Calculated properties

r2SCAN+rVV10 gives Co₆Fe (C2/m) a ρ of 8.87 g/cm³, an atomization energy per atom of 5.02 eV per atom and an electronic DOS g(E_F) of 0.85 per eV per atom.
r²SCAN gives Sc5NbN6 (C2/m) a ρ of 4.99 g/cm³, a decomposition energy ΔE_d (compound minus competing phases) of 26 meV atom⁻¹, an atomization energy per atom of 6.66 eV per atom and an electronic DOS g(E_F) of 0.20 per eV per atom.
r²SCAN predicts that AgCd3 (Pmmn) has a ρ of 9.32 g/cm³, a decomposition energy ΔE_d (compound minus competing phases) of -9 meV atom⁻¹, an atomization energy per atom of 1.57 eV per atom and an electronic DOS g(E_F) of 0.25 per eV per atom.